Computed values

rhombohedral CdAl₄As₄Se (R3m), (112̄0) facet, 4.0 Å thick
functional: HSE06
surface ionization energy: 6.14 eV